Cmcm NiB(010) on P-4m2 AlGaAs2(100) [zincblende (110)]; r2SCAN+rVV10; shortest interatomic distance across the interface: 2.35 Å; interfacial dipole: 0.21 eV
Cd (101̄0) [P6₃/mmc] on top of PdSe₂ (001) [Pbca]; r2SCAN+rVV10; shortest interatomic distance across the interface: 2.84 Å; interfacial dipole: -0.498 eV